Simulation summary

[r2SCAN+rVV10] rhombohedral K4La3CeS8 (space group R-3m): distance to the convex hull = 0.0 meV per atom, E_coh = 5.02 eV atom⁻¹, theoretical density = 3.53 g/cm³
[r2SCAN] tetragonal Mn3InAl5 (space group P4/nmm) (remark: the magnetic order is undecided): net magnetic moment μ = 0.01 Bohr magnetons per atom
[r2SCAN+U] monoclinic FeAu3O6 (space group C2/m), at T = 600 K: frequency at 50% cumulative lattice thermal conductivity = 67 cm-1, frequency at 90% cumulative lattice thermal conductivity = 151 cm-1
[vdW-DF-cx] cubic SnTaF6 (space group Fm-3m), same cell size and shape as FeTaF6: DOS near E_F (about ±0.2 eV) = 1.505 states/eV per atom
[r2SCAN] tetragonal ordered Hf0.5Ti0.5FeCoAl (space group P-4m2): Pugh's ductility index (B/G) = 1.42, P-wave velocity V_P = 6.79 km s⁻¹, transverse speed of sound = 4.10 km s⁻¹, v_m = 4.53 km s⁻¹, characteristic Debye temperature Θ = 579 K, minimum lattice thermal conductivity κ_min = 1.5 W m⁻¹ K⁻¹
[r2SCAN with HSE06 band edges] monoclinic Mg3Al14O24 (space group Cm), Mg vacancy defect (Vac_{Mg}), at (0.51, 0, 0.76), Wyckoff 2a: PL band width W(300 K) for electron capture by the -1 state = 0.78 eV
[HSE06] NdOCl (space group P4/nmm), electrons: maximum power factor divided by relaxation time at 600 K with a Seebeck coefficient magnitude of at least 100 μV/K = 8.6 ×10¹⁰ W/(m K² s)
[r2SCAN] rhombohedral RbCe2(PO4)3 (space group R-3c): cell volume per atom = 17.0 Å³/atom
[r2SCAN with HSE06 band edges] zinc-blende Ge0.5Si0.5 (space group F-43m), substitutional Cu impurity at the Si site (Cu_{Si}), under the most favorable growth conditions for the defect (remark: further charges may be stable): ΔE_f(q = 0) with the Fermi energy at the VBM = 2.01 eV, ΔE_f(q = -1) with the Fermi energy at the VBM = 2.39 eV, ΔE_f(q = -2) with the Fermi energy at the VBM = 3.26 eV, ΔE_f(q = -3) with the Fermi energy at the VBM = 4.54 eV
[r2SCAN] orthorhombic LaY2Mg3Ir2Pt (space group Amm2): energy width ΔE of the hyperbolic window = 0.00 eV, absorptive part ε_2 of the interband dielectric function averaged from 800 to 2500 nm = 42
[r2SCAN] trigonal ZrSn2O6 (space group P-31m): static dielectric constant = 17.9
[r2SCAN+SOC] 1:2 ordered perovskite barium magnesium tantalum oxide, electrons in the conduction band: maximum power factor divided by relaxation time at 300 K with a Seebeck coefficient magnitude of at least 100 μV/K = 6.5 ×10¹⁰ W/(m K² s)